Computed values

Compound & Theory & Result \\
\hline
VN (001)–AgMg (110) interface & r²SCAN+rVV10 & ideal work of separation (W$_{sep}$) 1.42 J/m2; work of adhesion W$_{ad}$ (at most 2γ_metal) 1.42 J/m2; angle of contact 72.1 °; metal–substrate distance 2.25 Å \\
ZnO (10$\bar{1}$0) [P6$_3$mc] with a MgS (100) [Fm$\bar{3}$m] overlayer & r²SCAN+rVV10 & separation work 0.965 J/m2; shortest nearest-neighbour distance across the interface 2.07 Å; interface dipole potential -0.482 eV \\
P63mc GaN(11-20) on I-42d AgGaTe2(101) & r²SCAN+rVV10 & separation work 0.672 J/m2; shortest nearest-neighbour distance across the interface 2.20 Å; interface dipole potential 0.232 eV \\
CuInSe$_2$ (110) [I$\bar{4}$2d] with a NaF (100) [Fm$\bar{3}$m] overlayer & r²SCAN+rVV10 & separation work 0.235 J/m2; shortest nearest-neighbour distance across the interface 2.22 Å; interface dipole potential -1.50 eV \\